Within DFT-r2SCAN, Ac2ThV2N6 (I4/mmm) is found to have a formation energy of -1.5 eV per atom.

Within r²SCAN+rVV10 shifted to the HSE06 gap, KCeUS4 (Imma) is found to have a refractive index at long wavelengths of 2.04, an electronic permittivity of 4.18, a refractive index at 589 nm of 2.12, a birefringence at long wavelengths of 0.087, a birefringence at 589 nm of 0.125 and an onset of direct absorption at 1 per μm of 2.56 eV.

Within r²SCAN+rVV10, RbPuGeTe3 (P21/m) is found to have a field gradient Vzz (Rb) of -1.96 ×10²¹ V/m², a field gradient's asymmetry (Rb) of 0.15, a quadrupole coupling size (Rb) of 6.34 MHz, a highest NQR line (Rb) of 3.18 MHz, a field gradient Vzz (Ge) of -6.97 ×10²¹ V/m² and a field gradient's asymmetry (Ge) of 0.42.

orthorhombic IrRu3V4 (No. 47) was studied in DFT-r2SCAN, where its unscreened plasma energy of free electrons equals 5.60 eV, its least unscreened plasma energy over polarisations equals 5.33 eV, its lowest plasmon equals 11.05 eV, its sunlight absorbed by an opaque piece equals 37 %, its daylight through a 10 nm film equals 15 % and its width of hyperbolic range equals 0.00 eV.

Within DFT-r2SCAN, hexagonal PdZn5 (No. 189) (remark: metallic, and in good metals electrons carry most of the heat) is found to have an electronic thermal conductivity by Wiedemann Franz at 300 K of 110 W/(m K), a bulk over shear modulus of 2.57, a longitudinal sound speed of 4.56 km/s, a transverse sound speed of 2.31 km/s, a mean sound speed of 2.58 km/s, a Debye temperature of 320 K and a minimum lattice thermal conductivity of 0.88 W/(m K).

triclinic CsK3Rb2S2Se3Te (No. 1) was studied in DFT-r2SCAN, where its mean electron effective mass equals 0.41 electron masses.

Within DFT-r2SCAN, Mg5ZnIn6 (Immm) is found to have a unscreened plasma energy of free electrons of 8.45 eV, a least unscreened plasma energy over polarisations of 7.76 eV, a lowest plasmon of 11.50 eV, a plasmonic quality −ε1/ε2 at 633 nm of 1.3, a sunlight absorbed by an opaque piece of 15 % and a daylight through a 10 nm film of 13 %.

cubic GeTi3 (No. 223) was studied in SCAN+rVV10 (remark: doubtful: it includes the strain energy of another functional's geometry), where its formation energy equals -0.5 eV per atom.

Within DFT-HSE06, monoclinic O4TiV (No. 12) is found to have a calculated least direct gap of 2.78 eV.

Within DFT-r2SCAN, monoclinic Ni3Sr2Zn2 (No. 12) is found to have a bulk modulus of 57 GPa.

N_O in petedunnite (CaO6Si2Zn) (No. 15) (8f (0.15, 0.02, 0.01), growth conditions giving the lowest defect formation energy) was studied in r²SCAN with HSE06 band edges, where its formation energy with Fermi level in mid gap equals 1.49 eV.

rhombohedral CuGdO3 (No. 167) was studied in DFT-r2SCAN, where its highest mode slope equals 6.0 cm-1/GPa, its highest mode Gruneisen parameter equals 1.85, its least Gruneisen parameter of modes from 50 cm-1 equals 0.4 and its bulk modulus equals 188 GPa.

MgHg2Se3 (Imm2) was studied in perturbation theory (r²SCAN), where its electronic permittivity, as AMSET was given it equals 8.2.

scheelite-type CaMoO4 (uniaxially strained by +3% along [110], zero transverse strain) was studied in DFT-PBEsol, where its lowest optical phonon at the zone centre (negative if imaginary) equals 108.9 cm⁻¹.

ScNiGa2 deposited on 3C-SiC(001) was studied in DFT-r2SCAN, where its interface energy equals 1.85 J/m².

orthorhombic GeRhY (No. 62) was studied in DFT-r2SCAN, where its resistivity rise at 300 K equals 0.35 % per K, its resistivity at 77 K equals 8.8 μΩ cm, its resistivity of 8nm wire along best of three axes at 300 K equals 51 μΩ cm, its current weighted mean free path at 300 K equals 5.2 nm, its Drude lifetime at 300 K equals 11 fs and its electronic thermal conductivity by Wiedemann Franz at 300 K equals 15 W/(m K).

Within DFT-r2SCAN, monoclinic CaCuGaMg (No. 12) (remark: metallic, and in good metals electrons carry most of the heat) is found to have a bulk over shear modulus of 1.79, a longitudinal sound speed of 4.66 km/s, a transverse sound speed of 2.63 km/s, a mean sound speed of 2.93 km/s, a Debye temperature of 317 K and a minimum lattice thermal conductivity of 0.73 W/(m K).

Within r²SCAN with HSE06 band edges, Li_Zn in tetragonal BeS4Zn3 (No. 121) (2a site (0, 0, 0), most favorable growth conditions for the defect) (remark: further charges may be stable) is found to have a formation energy with Fermi level at valence band top (charge +1) of 1.47 eV, a formation energy with Fermi level at valence band top (charge 0) of 1.24 eV and a formation energy with Fermi level at valence band top (charge -1) of 1.56 eV.

Within DFT-r2SCAN, SrZrSi2O7 (C2) is found to have a highest phonon frequency of 1090 cm-1, a highest longitudinal phonon frequency at gamma of 1087 cm-1, a mean phonon frequency of 451 cm-1, a Debye temperature of the mean phonon frequency of 866 K, a widest phonon gap of 151 cm-1 and a zero point energy of 83.9 meV/atom.

Within DFT-r2SCAN, orthorhombic B4Ca2Co3Rh2 (No. 69) is found to have a states at the Fermi level per eV per atom of its element (Ca 3d) of 0.13, a states at the Fermi level per eV per atom of its element (Co 3d) of 0.61, a states at the Fermi level per eV per atom of its element (Rh 4d) of 0.42 and a states at the Fermi level per eV per atom of its element (B 2p) of 0.25.

BaSn3As3 (R-3) was studied in r²SCAN+rVV10, where its electrons per atom (filled shells, Ba 5p) equals 6.0, its band centre from the Fermi level (filled shells, Ba 5p) equals -13.55 eV, its electrons per atom (filled shells, Sn 5s) equals 1.6, its band centre from the Fermi level (filled shells, Sn 5s) equals -6.15 eV, its electrons per atom (filled shells, Sn 5p) equals 2.2 and its electrons per atom (filled shells, As 4s) equals 1.7.

Within r²SCAN+rVV10 with HSE06 band edges, V_S in rhombohedral BiKS2 (No. 166) (growth conditions most conducive to defect formation) (remark: further charges may be stable) is found to have a formation energy with Fermi level in mid gap of 0.66 eV.

MoO3-II (P21/m) was studied in r²SCAN+rVV10 shifted to the HSE06 gap, where its refractive index at long wavelengths equals 2.32, its electronic permittivity equals 5.39, its refractive index at 589 nm equals 2.41, its birefringence at long wavelengths equals 0.243, its birefringence at 589 nm equals 0.277 and its Abbe number equals 20. In the lab, MoO3 (Pnma) shows a refractive index of 2.3 and an electronic permittivity of 5.31.

monoclinic B2Dy2Na2O10Te (No. 14) was studied in DFT-r2SCAN (remark: 4f levels left out), where its energy above hull equals 0.0 meV/atom, its density equals 5.52 g/cm³ and its formation energy with spin-orbit coupling equals -2.653 eV/atom.

Al2NiCu2 (I4/mmm) was studied in vdW-DF, where its calculated band gap equals 0.0 eV.

The (Ti_Mg–Ga_Mg) defect complex in periclase (MgO) was studied in DFT-r2SCAN, where its binding energy (positive if they attract) (Ga_Mg(+1) + Ti_Mg(+2) → Ga_Mg–Ti_Mg(+3)) equals -0.88 eV, its binding energy (positive if they attract) (Ga_Mg(+1) + Ti_Mg(+1) → Ga_Mg–Ti_Mg(+2)) equals -0.41 eV, its binding energy (positive if they attract) (Ga_Mg(+1) + Ti_Mg(0) → Ga_Mg–Ti_Mg(+1)) equals 0.00 eV and its binding energy (positive if they attract) (Ga_Mg(-1) + Ti_Mg(0) → Ga_Mg–Ti_Mg(-1)) equals 0.31 eV.

monoclinic C7H2Ag2O6 (No. 15) was studied in r²SCAN+rVV10, where its bulk over shear modulus equals 2.98, its longitudinal sound speed equals 4.14 km/s, its transverse sound speed equals 1.99 km/s, its mean sound speed equals 2.24 km/s, its Debye temperature equals 305 K and its minimum lattice thermal conductivity equals 0.95 W/(m K).

Within DFT (LDA), tetragonal ordered Hg0.75Zn0.25Se (No. 121) is found to have a lowest optical phonon at the zone centre (negative if imaginary) of 24.33 cm⁻¹.

Within DFT-r2SCAN, monoclinic As2Cu3Sr (No. 12) is found to have a calculated band gap of 0.0 eV.

NiAsP (P21/c) was studied in DFT-r2SCAN, where its states at the Fermi level per eV per atom of its element (Ni 3d) equals 0.31, its states at the Fermi level per eV per atom of its element (As 4s) equals 0.042, its states at the Fermi level per eV per atom of its element (As 4p) equals 0.22 and its states at the Fermi level per eV per atom of its element (P 3p) equals 0.20.

A (1-11)-oriented surface of triclinic Al8NiO28Si7 (No. 1) was studied in DFT-r2SCAN, where its surface energy equals 1.1 J/m².

Within DFT-r2SCAN, monoclinic O6Si2Zr (No. 15) is found to have a volume of 13 Å³ per atom.